DFT results

Compound  Space group  Theory  Unit cell volume [Å³]  Number of atoms in the cell
intermetallic Nb2Cr  I4/mcm, no. 140  r2SCAN  197.2  12